Computed values

A substitutional Ge impurity at the Ta site (GeTa) in a-Ta₀.₂₈₅₇O₀.₇₁₄₃ (mean over sites) was studied in HSE (remark: this method failed its lab check; a learned potential made the glass), where its effective correlation energy U_eff at q = -2 equals -1.70 eV.